{"compound": "Cr3Mo5N8", "space_group": "Pmm2, orthorhombic", "system": "neutral B interstitial defect (B(i)), 32-atom supercell", "method": "HSE06 hybrid DFT", "DOS within ~0.4 eV of EF [states/eV per atom]": 0.203, "spin polarization around the Fermi energy [%]": 27.53, "cell spin magnetic moment [μ_B]": 10.18, "largest local spin magnetic moment μ_spin [μ_B]": 2.734}
{"compound": "TaNb2Mn3", "space_group": "P4/mmm", "method": "r2SCAN meta-GGA", "DOS within ~0.4 eV of EF [states/eV per atom]": 0.334}